Simulation summary

MgGaAl (Pnma) / r2SCAN / absorption cross section per unit volume of a small sphere in water from 400 to 700 nm: 6.0 μm²/μm³ / absorption cross section per unit volume of a small sphere in water from 700 to 1350 nm: 3.2 μm²/μm³
LiSr2ReN4 (P2_1/m) / r2SCAN / b-axis hole mass m_h,b: 0.92 m_0 / m_h* at 12° from [101]: 3.9 m_0 / m_h* at 19° from [10−1]: 9.2 m_0